Computed values

When Pb on Al2O3 (α) is measured, the work of adhesion is 0.19 J/m² ((0001) face, liquid metal, in Ar + H2, sessile drop contact angle). r2SCAN+rVV10 gives a Pb(111)/Al<sub>2</sub>O<sub>3</sub>(100) (β-gallia type) stack (remark: this method failed a lab check: a work of adhesion's change between two substrates) an interfacial work of separation of 0.37 J/m^2, an interfacial work of adhesion (bounded above by 2γ of the metal) of 0.37 J/m^2 and a Young's contact angle of 101 °.
r2SCAN predicts that Co2 Ge7 Y3 [Cmmm] has a principal component of the electric field gradient at the cobalt site of -1.32 ×10²¹ V/m², an EFG asymmetry (Co) of 0.02, a magnitude of e²qQ/h at the Co site of 13.5 MHz and a maximum cobalt nuclear quadrupole resonance (NQR) frequency of 2.88 MHz.
r2SCAN+rVV10 gives C<sub>2</sub>H<sub>6</sub>Br<sub>3</sub>InSe [Pnma] a conduction-band effective mass of 2.00 mₑ.
r2SCAN+SOC gives holes in akimotoite (MgSiO3) [R-3] a maximum PF/τ at 300 K of 29 ×10¹⁰ W/(m K² s), a maximum PF/τ at 600 K of 41 ×10¹⁰ W/(m K² s) and a maximum PF/τ at 900 K of 43 ×10¹⁰ W/(m K² s).
r2SCAN predicts that Sc3NiGe2 [Pnma] has a bulk resistivity times mean free path along the axis where the product is largest of 61.9 ×10⁻¹⁶ Ω m².
DD-r2SCANH predicts that Al1 Ga1 S6 Sb2 [R3m] has a calculated min. direct gap of 1.482 eV.
r2SCAN predicts that Sc3Mg4Al [Immm] has a second-highest principal plasma energy divided by the highest of 0.93, a solar absorptivity of a planar surface of 36 %, a light transmittance τ<sub>v</sub> of a layer of thickness 10 nm under daylight illumination of 26 %, a plasmonic figure of merit −ε′/ε″ at 633 nm of 0.58, a power reflection coefficient at 633 nm of 68 % and an absolute reflectance anisotropy between polarizations at 633 nm of 3 points.
LDA predicts that Ca2 O4 V1 [Pbam] (ferromagnetic order) has a max. atomic spin moment m<sub>s</sub> of 0.758 μ_B.
r2SCAN+rVV10 shifted to the HSE06 gap gives Ce2SnBr8 [C2/m] a long-wavelength limit of the optical refractive index n<sub>∞</sub> of 1.98, an electronic part of the relative permittivity (ε<sub>el</sub>) of 3.92, a refractive index n (λ = 589 nm) of 2.03, a long-wavelength Δn of 0.134, a Δn at 589 nm of 0.155 and an Abbe number of 27.
r2SCAN gives orthorhombic copper germanium selenide(010) surface [Imm2] (outermost layer CuSe, subsurface GeSe) an electron work function of 4.8 eV.
MACE-MPA-0 (machine-learned potential) predicts that hexagonal Gd2O3 [P-3m1] (+2.25% shear strain between [1-100] and [0001]) has a min. optical phonon freq. at Γ (imag. as negative) of 91.18 cm^-1.
HSE06 gives ScTaO4 [Pnc2] a crystal density of 6.878 g cm⁻³ and an avg. NN distance r<sub>NN</sub> of 1.950 Å.